Calculated properties

compound	space group	method	computed band gap (including any spin-orbit correction) minus the self-trapped hole level depth [eV]
BaGaAlO4	C2	derived from HSE06, and from the study of self-trapping (r2SCAN, with the carrier's self-interaction removed), with any spin-orbit correction	3.07
CsRbSH2Se	Pm, #6	derived from HSE06, and from the study of self-trapping (r2SCAN+rVV10, with the carrier's self-interaction removed), with any spin-orbit correction	1.53
ZnSeO4	I-4	derived from HSE06, and from the study of self-trapping (r2SCAN, with the carrier's self-interaction removed), with any spin-orbit correction	3.05